DFT results

[r2SCAN+rVV10] Ge5OSe4 (space group Pnma, No. 62): conventional cell volume (40 atoms) = 896.0 Å³
[PET-OMat-S (machine-learned potential)] CaNaSb (space group F-43m, No. 216): conventional cell volume (12 atoms) = 404.5 Å³
[r2SCAN meta-GGA] N3Sc2Th (space group P-3m1, No. 164): conventional cell volume = 79.86 Å³, number of atoms in the cell = 6
[r2SCAN meta-GGA] Ca3MoO6 (space group R-3, No. 148): conventional cell volume (hexagonal axes) = 827.6 Å³, number of atoms in the cell = 60
[r2SCAN+U] BiCoO6Rh (space group P312, No. 149): conventional cell volume (Z = 1) = 101.5 Å³
[r2SCAN meta-GGA] Zn5Al2S8 (space group C2): conventional cell volume (Z = 2) = 605.4 Å³
[r2SCAN meta-GGA] GeO12Si2SnSr4 (space group P1, No. 1): conventional cell volume (20 atoms) = 300.7 Å³
[r2SCAN+U] Mn2NaO4 (space group C2/m, No. 12): conventional cell volume = 282.5 Å³, number of formula units Z = 4
[DFT (PBEsol)] Ga2MoNi12Ta (space group I4/mmm, No. 139): conventional cell volume = 362.4 Å³, number of atoms in the cell = 32
[DFT (PBEsol)] Al3GaS4Se2 (space group Cm): conventional cell volume = 482.6 Å³, number of formula units Z = 2
[r2SCAN meta-GGA] Au5CuGa4 (space group C2/m, No. 12): conventional cell volume = 354.2 Å³, number of formula units Z = 2
[r2SCAN meta-GGA] TiSnPt10P2 (space group I4/mmm): conventional cell volume (28 atoms) = 436.1 Å³
[r2SCAN meta-GGA] ZrNiAg2 (space group Cmcm): conventional cell volume = 271.4 Å³, number of atoms in the cell = 16
[r2SCAN meta-GGA] EuPtTe5Ti (space group P-1, No. 2): conventional cell volume = 508.2 Å³, number of formula units Z = 2
[DFT (PBE)] B1 lead selenide: conventional cell volume = 239.7 Å³, number of formula units Z = 4
[AM05] BIn3PSb3 (space group R3m, No. 160): conventional cell volume (hexagonal axes, 24 atoms) = 685.5 Å³, volume per atom = 28.56 Å³